Sc3OsC4 (Immm) / r2SCAN+rVV10 / volume of the conventional unit cell 183.4 Å³ / number of atoms in the cell 16 / volume per atom 11.46 Å³
Ti-Ta-Nb compound Ti$_2$TaNb$_4$ (R$\bar{3}$m, No. 166) / r2SCAN / unit cell volume (hexagonal axes, Z = 3) 374.4 Å³ / volume per atom 17.83 Å³
Ti2NbVSi4 (Pmmm) / LDA / cell volume V 110.8 Å³ / number of atoms in the cell 8
mercury aluminum chloride Hg$_7$Al$_2$Cl$_8$ (P$\bar{1}$, No. 2) / r2SCAN+D4 / cell volume V (17 atoms) 469.4 Å³ / volume per atom 27.61 Å³